Calculated properties

Calculations on Ti$_{5}$Cr (space group No. 189) with SevenNet-0 (machine-learned potential) (remark: doubtful: it relaxed to a cell whose proportions differ from the given one's by over 8%) yield an elastic stiffness coefficient c$_{44}$ of 23.06 GPa, a highest phonon frequency at q = 0 for the cell used in the calculation of 199.2 cm-1, a Voigt-Reuss-Hill Poisson ratio ν$_{VRH}$ of 0.423, a longitudinal sound velocity v$_{l}$ (polycrystalline) of 5.540 km/s, a v$_{t}$ (polycrystal) of 2.021 km/s and a Debye temperature derived from elastic moduli of 269.3 K.